LDA predicts that BaCoNiAs2 (I-4m2) (remark: other calculations of this phase find no net moment) has a magnetic moment of 0.55 μB/formula unit.
r2SCAN+U predicts that FeGeO3(OH) (Pm) has a net magnetic moment of 0.00 μB per formula unit.
PBE predicts that Fe2RhCo (Cmmm) (remark: another spin order may be lower) has a net moment per formula unit of 8.55 μB.
r2SCAN+U gives CaCu2O2 (I41/amd) a total spin moment per formula unit of 0.00 μB.